Calculated properties

Ge4S2SeTe in R3m | DFT (r2SCAN) | me* 0.27 m0